Simulation summary

crystal & space group & system & theory & remark & result \\
\hline
TaCo4Al3 & I4/mmm & - & r2SCAN & - & real part of the dielectric function at 633 nm 8.4; Im(ε) at 633 nm 16 \\
RhSn$_2$ & Cmce & - & r2SCAN & - & mean Rh on-site force constant 127 N/m; mean Sn on-site force constant 118 N/m \\
TaMo$_5$ & Cmmm & at 15 GPa & EAM (force field) & - & softest optical mode frequency at q = 0 (negative if unstable) 144.7 1/cm \\
ScZr2Rh4Zn & R-3m & +3% biaxial strain in the (11-20) plane, other dimensions held & r2SCAN & - & D(E) averaged from about 0.2 eV below to about 0.2 eV above E$_F$ 0.610 states/eV per atom; ΔE vs. the undeformed cell 30.86 meV per atom; mean in-plane normal stress in the tension-positive convention 9.652 GPa \\
wurtzite GaN & - & tin–fluorine complex ($\mathrm{Sn_{Ga}}$–$\mathrm{F_{i}}$) & HSE06 & F_i can rearrange into a lower defect & E$_b$ for Fermi energy at the valence band edge (> 0 is attractive) -0.47 eV; E$_b$ for Fermi energy at mid-gap (> 0 is attractive) 0.80 eV; E$_b$ for Fermi energy at the conduction band edge (> 0 is attractive) 0.80 eV; E$_b$ for neutral defects (> 0 is attractive) 3.32 eV \\
Fe$_2$As & P4/nmm & - & r2SCAN & - & total magnetic moment per atom 0.00 μB/atom \\
SrAgVTe$_3$(010) slab & P2$_1$/m & slab thickness = 8.4 Å & PBEsol+DMFT & - & max. long-lived d moment (PM state) 2.811 μB; largest instantaneous d-shell magnetic moment 3.051 μB \\
CeIr2Si2 & I4/mmm & (001) surface, ending in half a plane of Ce over Si & r2SCAN & - & sphere-integrated magnetic moment of the topmost cerium atoms 0.99 μB \\
PrCuPb & P6$_3$/mmc & - & r2SCAN & - & CIE L* 72; CIELAB a* 2; CIELAB yellow-blue coordinate b* 6 \\
Y$_6$RhCu$_5$ & Cmmm & - & r2SCAN & - & real part of the dielectric function at 633 nm -3.3; Im(ε) at 633 nm 6.8 \\
MgCrO$_4$ & C2/m & valence-band holes & r²SCAN + spin-orbit coupling & The holes are so heavy that they may hop rather than move in bands, which the calculation assumes & (S²σ/τ)_max at T = 300 K 11 ×10¹⁰ W/(m K² s); (S²σ/τ)_max at T = 600 K 12 ×10¹⁰ W/(m K² s); (S²σ/τ)_max at T = 900 K 13 ×10¹⁰ W/(m K² s) \\
Sr$_6$YGa(BO$_3$)$_6$ & R$\bar{3}$ & - & r2SCAN & - & highest polar LO phonon frequency 1348 1/cm \\
Cr2MoRu & R-3m & on the lattice of Cr2MoFe & AM05 & - & D(E) averaged from about 0.4 eV below to about 0.4 eV above E$_F$ 1.472 states/eV per atom \\
La5Ag & P4/mmm & +3% biaxial strain in the (110) plane & r2SCAN & - & atomic volume 34.5 A^3/atom \\
ordered NbSe$_{1.5}$S$_{0.5}$ & P3m1 & - & r²SCAN+rVV10 & - & Fermi-level DOS projected onto Nb 4d orbitals (per eV per Nb atom) 0.88; Fermi-level DOS projected onto Se 4p orbitals (per eV per Se atom) 0.088; Fermi-level DOS projected onto S 3p orbitals (per eV per S atom) 0.21 \\
CaBi$_4$S$_7$ & Cm & - & r²SCAN + spin-orbit coupling & The undoped crystal's own electrons and holes change the coefficient by 10 μV/K or more up to 10¹⁹ per cm³ at 900 K, and the second set's often at heavier doping and lower temperature too. Those values, of which some even have their sign reversed, hang on the gap, and on giving electrons and holes the same relaxation time. r2SCAN usually makes a gap too narrow. HSE06 gives these bands a gap of 1.00 eV & Seebeck coefficient S of the undoped material in its most conductive direction at 600 K -461 μV K⁻¹; Seebeck coefficient S of the undoped material in its most conductive direction at 900 K -358 μV K⁻¹; 600 K undoped thermopower along the axis of second-highest σ -261 μV K⁻¹; 900 K undoped thermopower along the axis of second-highest σ -215 μV K⁻¹; intrinsic S at T = 600 K along the principal axis with the smallest σ 574 μV K⁻¹; intrinsic S at T = 900 K along the principal axis with the smallest σ 398 μV K⁻¹ \\
BaSr$_3$CaZn & I4/mmm & - & r2SCAN & - & D(E) averaged from about 0.4 eV below to about 0.4 eV above E$_F$ 1.062 states/eV per atom; shear modulus (VRH average) 8.57 GPa; modulus of elasticity (Hill average) 21.54 GPa; mixing energy relative to Ba$_4$CaZn and Sr$_4$CaZn in the P4/mmm structure -8.313 meV per atom; Poisson's ratio (Voigt–Reuss–Hill average) 0.256; v$_L$ (polycrystal) 2.935 km/s \\
MgSeO$_3$·2H$_2$O & P2$_1$/c & evaluated at temperature T = 300 K & r2SCAN & - & b-axis κ$_{ph}$ within one 100 nm crystallite 2.0 W/mK; c-axis lattice thermal conductivity of a single 100 nm grain 2.0 W/mK \\
LaTaO4 & P21/c & temperature: 300 & HSE06 & - & κ$_L$ along the highest-κ$_L$ direction (BTE, HSE06, 300 K) 1.52 W/mK; Tr(κ$_L$)/3 of the isotope-pure crystal at 300 K from the phonon Boltzmann equation with HSE06 1.34 W/mK; relative contribution of four-phonon processes to the scattering of heat-carrying modes at 300 K, from the Boltzmann transport equation with HSE06 13.6 %; phonon mean free path at 50% cumulative lattice thermal conductivity at 300 K (BTE, HSE06) 5.6 nm; HSE06 lattice thermal conductivity in the a direction at 300 K from the phonon BTE 1.17 W/mK; κ$_{ph}$,b (300 K, HSE06 BTE) 1.52 W/mK \\
NiAsO$_4$ & I4$_1$md & evaluated at temperature T = 300 K & r²SCAN+U & - & median group velocity of heat-carrying phonons along the direction of highest thermal conductivity 4.0 km/s; τ$_{median}$ of heat carriers along the axis of largest κ 7.7 ps \\
Ta2Be17 & R-3m & - & r2SCAN & - & absorptive part of the interband relative permittivity at 3 eV 13; absorptive part of the interband relative permittivity at 5 eV 12 \\
Pa2SnS6 & C2/c & - & r²SCAN+rVV10 & - & average Bader volume of Pa 19.1 Å³; average Bader volume of Sn 23.6 Å³; average Bader volume of S 31.9 Å³ \\
Nb$_3$TeCl$_7$ & P$\bar{3}$m1 & conduction-band electrons & r²SCAN + spin-orbit coupling & The undoped crystal's own electrons and holes change the coefficient by 10 μV/K or more up to 10¹⁸ per cm³ at 600 K and up to 10¹⁹ at 900 K, and the second set's often at heavier doping and lower temperature too. Those values hang on the gap, and on giving electrons and holes the same relaxation time. r2SCAN usually makes a gap too narrow. HSE06 gives these bands a gap of 1.57 eV; The electrons are so heavy that they may hop rather than move in bands, which the calculation assumes & (S²σ/τ)_max at T = 300 K 9.3 ×10¹⁰ W/(m K² s); (S²σ/τ)_max at T = 600 K 9.3 ×10¹⁰ W/(m K² s); (S²σ/τ)_max at T = 900 K 7.8 ×10¹⁰ W/(m K² s) \\
ordered MgSn$_{0.5}$Si$_{0.5}$P$_2$ & I$\bar{4}$ & substitutional nickel impurity at the tin site ($\mathrm{Ni_{Sn}}$) & r²SCAN with HSE06 band edges & - & emission FWHM at 300 K for electron capture in charge state 0 0.27 eV \\